DFT results

crystal, space group, theory, net moment [μB/formula unit]
CO2S12, "R-3m, #166", HSE06+D3, 0.00